Computed values

At the DFT (r2SCAN) level, Sc5PBi2As2 in Imm2, #44 shows a unit cell volume (20 atoms) of 456.4 Å³. At the PET-MAD-S 1.6 (machine-learned potential) level, ZnBeSiGeAs4 in C2, #5 shows a unit cell volume (48 atoms) of 995.2 Å³. According to PET-MAD-S 1.6 (machine-learned potential), Al3Ga2As5 in I-4m2, #119 has a volume of the conventional unit cell (20 atoms) of 457.8 Å³ and a volume per atom of 22.89 Å³. According to PET-MAD-S 1.6 (machine-learned potential), Al3Ti2C4 in P6_3/mmc, #194 has a volume of the unit cell (18 atoms) of 194.1 Å³.